Computed values

tetragonal PaLaGe2O8 in No. 119 by r2SCAN → field gradient Vzz (La) 8.73 ×10²¹ V/m², field gradient's asymmetry (La) 0.00, quadrupole coupling size (La) 43.5 MHz, highest NQR line (La) 9.32 MHz, field gradient Vzz (Pa) -20.0 ×10²¹ V/m², field gradient's asymmetry (Pa) 0.00
NaAu(IO3)4 in P1 by r2SCAN → field gradient Vzz (Na) -0.81 ×10²¹ V/m², field gradient's asymmetry (Na) 0.66, quadrupole coupling size (Na) 2.03 MHz, highest NQR line (Na) 1.09 MHz
VCrNiPt in Pmmm by r2SCAN → field gradient Vzz (V) 2.16 ×10²¹ V/m², field gradient's asymmetry (V) 0.58, quadrupole coupling size (V) 2.72 MHz, highest NQR line (V) 0.562 MHz, field gradient Vzz (Cr) 1.34 ×10²¹ V/m², field gradient's asymmetry (Cr) 0.51
AgBi3 in Imm2 by r2SCAN+rVV10 → field gradient Vzz (Ag) -2.26 ×10²¹ V/m², field gradient's asymmetry (Ag) 0.10
tetragonal InTl3Br4 in No. 139 by r2SCAN+rVV10 → field gradient Vzz (In) 0.052 ×10²¹ V/m², field gradient's asymmetry (In) 0.00, quadrupole coupling size (In) 0.974 MHz, highest NQR line (In) 0.162 MHz
monoclinic SnInPtCa in No. 12 by r2SCAN → field gradient Vzz (Ca) -2.73 ×10²¹ V/m², field gradient's asymmetry (Ca) 0.99, quadrupole coupling size (Ca) 2.69 MHz, highest NQR line (Ca) 0.516 MHz, field gradient Vzz (In) 6.15 ×10²¹ V/m², field gradient's asymmetry (In) 0.12
triclinic C22H30CuN4O14S2 in No. 2 by r2SCAN+rVV10 → field gradient Vzz (Cu) -10.4 ×10²¹ V/m², field gradient's asymmetry (Cu) 0.22, quadrupole coupling size (Cu) 55.2 MHz, highest NQR line (Cu) 27.8 MHz, field gradient Vzz (S) 0.90 ×10²¹ V/m², field gradient's asymmetry (S) 0.68
monoclinic CuY3Si3 in No. 12 by r2SCAN → field gradient Vzz (Cu) 1.39 ×10²¹ V/m², field gradient's asymmetry (Cu) 0.12, quadrupole coupling size (Cu) 7.41 MHz, highest NQR line (Cu) 3.71 MHz
hexagonal Au3Pt2Sr in No. 191 by r2SCAN → field gradient Vzz (Sr) 8.70 ×10²¹ V/m², field gradient's asymmetry (Sr) 0.00, quadrupole coupling size (Sr) 64.2 MHz, highest NQR line (Sr) 10.7 MHz
hexagonal ZnSc3 in No. 194 by r2SCAN → field gradient Vzz (Sc) 0.56 ×10²¹ V/m², field gradient's asymmetry (Sc) 0.81, quadrupole coupling size (Sc) 2.96 MHz, highest NQR line (Sc) 0.589 MHz, field gradient Vzz (Zn) 0.09 ×10²¹ V/m², field gradient's asymmetry (Zn) 0.97
tetragonal Au4VSc in No. 123 by r2SCAN → field gradient Vzz (Sc) -0.18 ×10²¹ V/m², field gradient's asymmetry (Sc) 0.51, quadrupole coupling size (Sc) 0.960 MHz, highest NQR line (Sc) 0.200 MHz, field gradient Vzz (V) 1.23 ×10²¹ V/m²
orthorhombic BiK3P2S8 in No. 19 by r2SCAN+rVV10 → field gradient Vzz (Bi) -11.4 ×10²¹ V/m², field gradient's asymmetry (Bi) 0.62, quadrupole coupling size (Bi) 117 MHz, highest NQR line (Bi) 18.8 MHz
orthorhombic In2Ag9Sr3 in No. 71 by r2SCAN → field gradient Vzz (In) -6.21 ×10²¹ V/m², field gradient's asymmetry (In) 0.94, quadrupole coupling size (In) 116 MHz, highest NQR line (In) 17.9 MHz
C12H36Cl2MoP4 in I-42m by r2SCAN+rVV10 → field gradient Vzz (Cl) 9.91 ×10²¹ V/m², field gradient's asymmetry (Cl) 0.15, quadrupole coupling size (Cl) 19.6 MHz, highest NQR line (Cl) 9.82 MHz
Ca2Pt2Sb in C2/c by r2SCAN → field gradient Vzz (Ca) 2.14 ×10²¹ V/m², field gradient's asymmetry (Ca) 0.91, quadrupole coupling size (Ca) 2.11 MHz, highest NQR line (Ca) 0.411 MHz, field gradient Vzz (Sb) 10.1 ×10²¹ V/m², field gradient's asymmetry (Sb) 0.72
MgIr2Ga2 in P4/mbm by r2SCAN → field gradient Vzz (Mg) 3.85 ×10²¹ V/m², field gradient's asymmetry (Mg) 0.00, quadrupole coupling size (Mg) 18.5 MHz, highest NQR line (Mg) 5.56 MHz, field gradient Vzz (Ga) -5.67 ×10²¹ V/m², field gradient's asymmetry (Ga) 0.47
BaNi4As3 in P4/mmm by r2SCAN → field gradient Vzz (Ba) -8.21 ×10²¹ V/m², field gradient's asymmetry (Ba) 0.00, quadrupole coupling size (Ba) 46.9 MHz, highest NQR line (Ba) 23.4 MHz, field gradient Vzz (Ni) -1.30 ×10²¹ V/m², field gradient's asymmetry (Ni) 0.27
orthorhombic InNb12Sb3 in No. 47 by r2SCAN → field gradient Vzz (In) -0.88 ×10²¹ V/m², field gradient's asymmetry (In) 0.92, quadrupole coupling size (In) 16.4 MHz, highest NQR line (In) 2.54 MHz
monoclinic MnH2Cl2 in No. 12 by r2SCAN+U+rVV10 → field gradient Vzz (Mn) 0.78 ×10²¹ V/m², field gradient's asymmetry (Mn) 0.03, quadrupole coupling size (Mn) 6.21 MHz, highest NQR line (Mn) 1.86 MHz, field gradient Vzz (H) 3.26 ×10²¹ V/m², field gradient's asymmetry (H) 0.00
hexagonal Ga3Ir2Sc3 in No. 189 by r2SCAN → field gradient Vzz (Sc) 4.71 ×10²¹ V/m², field gradient's asymmetry (Sc) 0.06, quadrupole coupling size (Sc) 25.1 MHz, highest NQR line (Sc) 5.37 MHz, field gradient Vzz (Ga) -6.44 ×10²¹ V/m², field gradient's asymmetry (Ga) 0.76
monoclinic AgPd3Ba6 in No. 11 by r2SCAN → field gradient Vzz (Ag) -2.46 ×10²¹ V/m², field gradient's asymmetry (Ag) 0.00
CsFeScSe3 in Cmcm by r2SCAN+rVV10 → field gradient Vzz (Cs) 7.51 ×10²¹ V/m², field gradient's asymmetry (Cs) 0.61, quadrupole coupling size (Cs) 0.623 MHz, highest NQR line (Cs) 0.128 MHz, field gradient Vzz (Fe) 13.7 ×10²¹ V/m², field gradient's asymmetry (Fe) 0.34
Tl2MnCl2F2 in I4/mmm by r2SCAN+U+rVV10 → field gradient Vzz (Cl) 4.07 ×10²¹ V/m², field gradient's asymmetry (Cl) 0.00, quadrupole coupling size (Cl) 8.04 MHz, highest NQR line (Cl) 4.02 MHz, field gradient Vzz (F) 6.62 ×10²¹ V/m², field gradient's asymmetry (F) 0.12
NaAcRuH6 in P3m1 by r2SCAN → field gradient Vzz (Ru) -1.95 ×10²¹ V/m², field gradient's asymmetry (Ru) 0.00, quadrupole coupling size (Ru) 21.7 MHz, highest NQR line (Ru) 6.50 MHz